r²SCAN+U run on TiNi4GeO8 [F-43m, cubic] finished: MFP above which phonons contribute half of κL at room temperature from the Boltzmann transport equation with r²SCAN+U = 131.2 nm, four-phonon scattering fraction for heat-carrying modes at room temperature from the Boltzmann transport equation with r2SCAN+U = 3.4 %